At the HSE level, the random-alloy phase of Zn0.375Mg0.625GeP2 (I-42d) shows an energy gap to the conduction band edge at the zone-boundary point k = (0.5, 0.5, 0) of 2.26 eV.
According to HSE, the random-alloy phase of Hf(S0.2405Te0.7595)2 (P-3m1) has an Ec(M) − E_VBM of 0.51 eV and a conduction band edge near k = (0, 0.29, 0.26) relative to the VBM of 0.65 eV.
According to HSE, the random-alloy phase of Mo0.889W0.111Se2 (P63/mmc) has an Ec(K) − E_VBM of 1.56 eV.